Simulation summary

BiAuS2 (Cm) | r2SCAN+rVV10 | rigidity modulus: 12.4 GPa | modulus of elasticity: 32.6 GPa | negative ratio of transverse to axial strain: 0.31 | theoretical density: 8.03 g cm⁻³ | bulk modulus B: 25.8 GPa | universal elastic anisotropy index: 2.8
Ag2ZnF4 (silver zinc fluoride) (Pbam, No. 55) | DFT-r2SCAN | rigidity modulus: 18.6 GPa | modulus of elasticity: 51.2 GPa | negative ratio of transverse to axial strain: 0.38 | theoretical density: 6.46 g cm⁻³ | bulk modulus B: 58.4 GPa | universal elastic anisotropy index: 1.0
intermetallic Fe3InSn2 (P6/mmm, No. 191) | DFT-r2SCAN | rigidity modulus: 59.4 GPa | modulus of elasticity: 148 GPa | negative ratio of transverse to axial strain: 0.25 | theoretical density: 7.94 g cm⁻³ | bulk modulus B: 98.1 GPa | universal elastic anisotropy index: 0.29
ω-hafnium | DFT-r2SCAN | rigidity modulus: 68.6 GPa | modulus of elasticity: 171 GPa | negative ratio of transverse to axial strain: 0.25 | theoretical density: 13.4 g cm⁻³ | bulk modulus B: 112 GPa | universal elastic anisotropy index: 0.24; vs lab value: Hf (P63/mmc): shear modulus 56 GPa (293 K), bulk modulus 109 GPa (300 K); Hf (hcp, P63/mmc): Young's modulus 138 GPa (294 K), Poisson's ratio 0.26, density 13.1 g/cm³ (293 K)
Ca3La3Si4 (calcium lanthanum silicide) (Amm2, No. 38) | DFT-r2SCAN | rigidity modulus: 40.7 GPa | modulus of elasticity: 97.7 GPa | negative ratio of transverse to axial strain: 0.20 | theoretical density: 3.94 g cm⁻³ | bulk modulus B: 54.1 GPa | universal elastic anisotropy index: 0.13
SrMg4Ga2 (Cmmm) | DFT-r2SCAN | rigidity modulus: 29.4 GPa | modulus of elasticity: 71.8 GPa | negative ratio of transverse to axial strain: 0.22 | theoretical density: 3.24 g cm⁻³ | bulk modulus B: 42.6 GPa | universal elastic anisotropy index: 0.45
intermetallic Ba3Ag2Sn2 (C2/m, No. 12) | DFT-r2SCAN | rigidity modulus: 14.1 GPa | modulus of elasticity: 36.7 GPa | negative ratio of transverse to axial strain: 0.30 | theoretical density: 5.75 g cm⁻³ | bulk modulus B: 30.4 GPa | universal elastic anisotropy index: 0.50
Bi4MgO9 (bismuth magnesium oxide) (P2/c, No. 13) | DFT-r2SCAN | rigidity modulus: 36 GPa | modulus of elasticity: 96 GPa
intermetallic Nb8Co (I4/mmm, No. 139) | DFT-r2SCAN | rigidity modulus: 47.5 GPa | modulus of elasticity: 131 GPa | negative ratio of transverse to axial strain: 0.38 | theoretical density: 8.59 g cm⁻³ | bulk modulus B: 177 GPa | universal elastic anisotropy index: 0.26
CaIn2GeN4 (I-42m) | DFT-r2SCAN | rigidity modulus: 47 GPa | modulus of elasticity: 126 GPa
intermetallic Sc4RuGa12 (Im-3m, No. 229) | DFT-r2SCAN | rigidity modulus: 41.1 GPa | modulus of elasticity: 108 GPa | negative ratio of transverse to axial strain: 0.31 | theoretical density: 6.45 g cm⁻³ | bulk modulus B: 96.8 GPa | universal elastic anisotropy index: 0.17
ZnTi2(PO4)3 (R-3c, No. 167) | r2SCAN+U | rigidity modulus: 57.9 GPa | modulus of elasticity: 153 GPa | negative ratio of transverse to axial strain: 0.32 | theoretical density: 3.38 g cm⁻³ | bulk modulus B: 143 GPa | universal elastic anisotropy index: 0.21
BeAl2SnP4 (I-4) | DFT-r2SCAN | rigidity modulus: 53 GPa | modulus of elasticity: 131 GPa
Ta4CN (C2/m, No. 12) | DFT-r2SCAN | rigidity modulus: 140 GPa | modulus of elasticity: 359 GPa | negative ratio of transverse to axial strain: 0.29 | theoretical density: 15.3 g cm⁻³ | bulk modulus B: 281 GPa | universal elastic anisotropy index: 0.47
manganese chromite (MnCr2O4) (Fd-3m, No. 227) | DFT-r2SCAN | rigidity modulus: 65 GPa | modulus of elasticity: 176 GPa
rock-salt rubidium hydride | DFT-r2SCAN | rigidity modulus: 9 GPa | modulus of elasticity: 21 GPa